Task: estimate the GFN1-xTB (tight binding) result for orthorhombic SiSn (space group Pmma, no. 51).
Answer: volume of the unit cell (4 atoms) 107.6 Å³

Task: estimate the PET-MAD-S 1.6 (machine-learned potential) result for orthorhombic GeSi3 (space group Fmm2, no. 42).
Answer: cell volume V 350.8 Å³ and number of formula units Z 4

Q: What does PET-OMat-S (machine-learned potential) give for monoclinic TiAl5TaMn2 (space group Cm, no. 8)?
A: The volume of the conventional unit cell (18 atoms) is 263.5 Å³ and the volume per atom is 14.64 Å³.

Q: What does r²SCAN give for tetragonal La3Cu4P4O2 (space group I4/mmm, no. 139)?
A: The cell volume V is 439.4 Å³ and the number of formula units Z is 2.

Task: estimate the r2SCAN+U result for tetragonal SrY2Cu2O6 (space group I4/mmm, no. 139).
Answer: unit-cell volume 273.2 Å³, number of atoms in the cell 22 and volume per atom 12.42 Å³

Task: estimate the r²SCAN result for NaLiCrO4 (space group Cmcm).
Answer: cell volume (Z = 4) 336.6 Å³

Q: What does rigid-ion Morse (force field) give for LiNbO3-type magnesium metasilicate?
A: The unit cell volume (hexagonal axes, 30 atoms) is 266.9 Å³ and the volume per atom is 8.896 Å³.

Task: estimate the r²SCAN result for tetragonal SrAu3Ga (space group P4/nmm, no. 129).
Answer: unit cell volume (Z = 2) 222.5 Å³